DFT results

N6Sr3Ti2V (Pmmn) was studied in DFT-PBEsol, where its cell volume V (24 atoms) equals 333.6 Å³ and its volume per atom equals 13.90 Å³.
AsB3N2 (I-4m2) was studied in GFN1-xTB (tight binding), where its cell volume V (Z = 2) equals 98.99 Å³.
CuPrTe2 (P2_1/c) was studied in DFT-PBE, where its cell volume V (16 atoms) equals 445.6 Å³.
BaHf2O6Pb (Pmm2) was studied in SevenNet-l3i5 (machine-learned potential), where its cell volume V equals 147.2 Å³ and its number of formula units Z equals 1.
Within DFT-PBEsol, CuIr4V4Zn3 (I4mm) is found to have a cell volume V of 317.6 Å³, a number of formula units Z of 2 and a volume per atom of 13.23 Å³.
S4SeTeZn6 (P3m1) was studied in Stillinger-Weber (force field), where its cell volume V (Z = 1) equals 264.2 Å³.
Within DFT-PBE, grattarolaite (Fe3O7P) is found to have a cell volume V (hexagonal axes, 33 atoms) of 402.3 Å³ and a volume per atom of 12.19 Å³.
MoRuSi (F-43m) was studied in DFT-r2SCAN, where its cell volume V (12 atoms) equals 193.5 Å³.
Mo3NbV2 (C2/m) was studied in DFT-PBEsol, where its cell volume V equals 178.1 Å³ and its number of formula units Z equals 2.
Within r2SCAN+rVV10, thorium ditelluride (P6_3/m) is found to have a cell volume V of 606.4 Å³ and a number of formula units Z of 6.
AgCo3CuIn (P3m1) was studied in DFT-PBEsol, where its cell volume V equals 78.42 Å³ and its number of formula units Z equals 1.
Within GFN1-xTB (tight binding), BrCu3I2 (Imm2) is found to have a cell volume V (12 atoms) of 335.9 Å³.
Within vdW-DF3-opt2, Cl2GeSc2 (R-3m) is found to have a cell volume V (hexagonal axes) of 328.1 Å³ and a number of atoms in the cell of 15.
Within DFT-r2SCAN, Ruddlesden–Popper O10Sr4V3 (remark: not the ground state) is found to have a cell volume V of 412.1 Å³, a number of atoms in the cell of 34 and a volume per atom of 12.12 Å³.
Within MS1, S2SnSr (Pm) is found to have a cell volume V (4 atoms) of 108.9 Å³.
Within DFT-PBE, NiTa2W2 (I4/mmm) is found to have a cell volume V (Z = 2) of 159.5 Å³.
Within r2SCAN+rVV10, K2MnSe2 (Ibam) is found to have a cell volume V (20 atoms) of 586.6 Å³.
Within rev-vdW-DF2, MoS8TaV2 (Imm2) is found to have a cell volume V (24 atoms) of 429.1 Å³.
MgNi2In (P4/mmm) was studied in DFT-r2SCAN, where its cell volume V (Z = 1) equals 57.48 Å³.
Na6Se7Si2 (C2/c) was studied in DFT-r2SCAN, where its cell volume V (Z = 4) equals 1537 Å³.
Within DFT-PBEsol, Au2ErGa2Sr (P-3m1) is found to have a cell volume V of 133.1 Å³, a number of formula units Z of 1 and a volume per atom of 22.19 Å³.
LuO4Sb (I4_1/amd) was studied in DFT-r2SCAN, where its cell volume V (Z = 4) equals 340.5 Å³.
RuTa2W2 (C2/m) was studied in DFT (LDA), where its cell volume V equals 157.0 Å³ and its number of atoms in the cell equals 10.
Within rVV10, BiSSb3SeTe4 (Cm) is found to have a cell volume V (Z = 2) of 637.4 Å³.
Within DFT-r2SCAN, barium tetratitanate (Pmmn) is found to have a cell volume V of 348.9 Å³, a number of atoms in the cell of 28 and a volume per atom of 12.46 Å³.
Within r2SCAN0, CsLiMoO4 (F-43m) is found to have a cell volume V of 587.2 Å³ and a number of atoms in the cell of 28.
Within MACE-MPA-0 (machine-learned potential), AgHoTe2 (P-42_1m) is found to have a cell volume V of 236.3 Å³ and a number of atoms in the cell of 8.
Within LDA+U, BaHfP2O8 (P-3m1) is found to have a cell volume V (Z = 1) of 170.9 Å³.
Within SevenNet-0+D3(BJ) (machine-learned potential), Hg2LiTe4Tl (I-42m) is found to have a cell volume V of 540.8 Å³ and a number of atoms in the cell of 16.
CaZnSe2 (I-42d) was studied in PBEsol0, where its cell volume V equals 398.8 Å³ and its number of atoms in the cell equals 16.
ordered Si0.25Ge0.75N (Pm) was studied in DFT (LDA), where its cell volume V (8 atoms) equals 108.2 Å³.
Within rVV10, GeO8SSe (Cm) is found to have a cell volume V of 296.5 Å³, a number of atoms in the cell of 22 and a volume per atom of 13.48 Å³.